Simulation summary

Calculations on Au2ZnSiTe4 [I-42m] with BLYP+D3(BJ)-ATM yield a volume of the conventional unit cell (Z = 2) of 469.0 Å³ and a volume per atom of 29.31 Å³.

With r²SCAN, we obtain for Ba4Nb2O9 [P321] a volume of the conventional unit cell (45 atoms) of 777.1 Å³.

With r²SCAN, we obtain for Co2Sn5 [C2/c] a volume of the conventional unit cell (Z = 4) of 558.6 Å³ and a volume per atom of 19.95 Å³.

With PET-OMAD-S (machine-learned potential), we obtain for ScPS4 [I-4] a volume of the conventional unit cell of 265.8 Å³, a number of formula units Z of 2 and a volume per atom of 22.15 Å³.

With r2SCAN+rVV10, we obtain for ordered In0.5Ga0.5Te [R-3m] a volume of the conventional unit cell (hexagonal axes, 12 atoms) of 327.8 Å³.

Calculations on PtNi7Si8 [Cm] with GFN1-xTB (tight binding) (remark: doubtful: it relaxed to a cell whose proportions differ from the given one's by over 8%) yield a volume of the conventional unit cell of 455.9 Å³ and a number of formula units Z of 2.

With HSE06, we obtain for BaMgAlSn2 [I-4m2] a volume of the conventional unit cell of 283.0 Å³, a number of formula units Z of 2 and a volume per atom of 28.30 Å³.

Calculations on Hf3Sn [Pm-3m] with PBEsol yield a volume of the conventional unit cell of 83.79 Å³ and a number of atoms in the cell of 4.

Calculations on BaCa2O3 [C2/m] with r²SCAN yield a volume of the conventional unit cell of 772.3 Å³, a number of atoms in the cell of 48 and a volume per atom of 16.09 Å³.

Calculations on WMo3Te8 [Pm] with PBE+rVV10L yield a volume of the conventional unit cell of 310.3 Å³, a number of atoms in the cell of 12 and a volume per atom of 25.86 Å³.

Calculations on ScHf2Ga2 [P4/mbm] with r²SCAN yield a volume of the conventional unit cell (Z = 2) of 194.3 Å³.

Calculations on Ruddlesden-Popper Ba2ZrO4 [I4/mmm] with HSE06 yield a volume of the conventional unit cell (Z = 2) of 235.2 Å³.

With r2SCAN+rVV10, we obtain for NdPmN2 [R-3m] a volume of the conventional unit cell (hexagonal axes, 12 atoms) of 201.0 Å³.

With PBE, we obtain for cubic perovskite potassium zinc fluoride a volume of the conventional unit cell of 70.04 Å³ and a number of formula units Z of 1.

Calculations on Co2RhSi [P4_2/mnm] with r²SCAN yield a volume of the conventional unit cell of 195.7 Å³ and a number of formula units Z of 4.

Calculations on GaAlPSb [P3m1] with PBE+D3(BJ) yield a volume of the conventional unit cell (4 atoms) of 98.08 Å³.

With r²SCAN, we obtain for LaRhH3 [Pm-3m] a volume of the conventional unit cell (5 atoms) of 54.30 Å³.

With optB88-vdW, we obtain for HfAuSn [F-43m] a volume of the conventional unit cell of 275.1 Å³, a number of atoms in the cell of 12 and a volume per atom of 22.93 Å³.

With HSE06+D3, we obtain for CsTmCdTe3 [Cmcm] a volume of the conventional unit cell (24 atoms) of 823.7 Å³.

Calculations on CaAg2Se2 [P-3m1] with r2SCAN+SOC yield a volume of the conventional unit cell (Z = 1) of 115.7 Å³.

Calculations on Hf2NbTc3 [P4/mmm] with vdW-DF3-opt2 yield a volume of the conventional unit cell of 99.84 Å³ and a number of formula units Z of 1.

Calculations on Nb5BC4 [Cmcm] with r²SCAN yield a volume of the conventional unit cell of 454.0 Å³ and a number of formula units Z of 4.

Calculations on NbRu3 [P63/mmc] with PBEsol yield a volume of the conventional unit cell of 114.3 Å³, a number of atoms in the cell of 8 and a volume per atom of 14.29 Å³.

Calculations on HfPd2NiGe2 [P-4m2] with PBEsol yield a volume of the conventional unit cell (Z = 1) of 95.28 Å³ and a volume per atom of 15.88 Å³.

With PBEsol, we obtain for Cu2SiTe3 [Cm] a volume of the conventional unit cell (12 atoms) of 307.8 Å³.

With r²SCAN, we obtain for Sr3MgGe2 [Pn-3m] a volume of the conventional unit cell (12 atoms) of 409.0 Å³ and a volume per atom of 34.08 Å³.

Calculations on Hf3Mo2C3N2 [I4/mmm] with N12 yield a volume of the conventional unit cell (20 atoms) of 217.9 Å³.

With PBEsol, we obtain for Fe2Ni [Cmmm] a volume of the conventional unit cell (Z = 4) of 130.4 Å³.

With PBEsol, we obtain for NbPt8 [I4/mmm] a volume of the conventional unit cell (Z = 2) of 272.8 Å³ and a volume per atom of 15.16 Å³.

Calculations on SbTe5 [C222_1] with r2SCAN+rVV10 yield a volume of the conventional unit cell of 1683 Å³ and a number of atoms in the cell of 48.

With optB88-vdW, we obtain for CdSn3O4 [P4mm] a volume of the conventional unit cell (Z = 1) of 155.3 Å³ and a volume per atom of 19.41 Å³.

With r²SCAN, we obtain for FeCo3Pt [R3m] a volume of the conventional unit cell (hexagonal axes, Z = 3) of 183.5 Å³.